formula	symmetry	system	theory	remark	result
trigonal Cl$_{6}$RbSnTm	#149	-	HSE06	4f levels left out	theoretical min. direct gap 4.88 eV; theoretical band gap in the presence of spin-orbit coupling 4.61 eV; theoretical E$_{g}$^dir (with SOC) 4.61 eV
tetragonal CoCu$_{2}$O$_{2}$Se$_{2}$Sr$_{2}$(101) surface	#139	terminated by half a layer of Sr over O, from the bulk band edges	r2SCAN	-	surface ionization potential (IP) 2.57 eV
hexagonal BaOTeZn	#186	-	r²SCAN+rVV10	-	modulus of rigidity 20.8 GPa; elastic modulus 54.8 GPa; Poisson ratio 0.32; density 5.67 g/cc; hydrostatic bulk modulus 49.4 GPa; universal anisotropy index (5G_V/G$_{R}$ + K$_{V}$/K$_{R}$ − 6) 0.16
triclinic HgSe$_{3}$Si	#2	-	HSE06	-	theoretical min. direct gap 2.32 eV; theoretical band gap in the presence of spin-orbit coupling 2.26 eV; theoretical E$_{g}$^dir (with SOC) 2.31 eV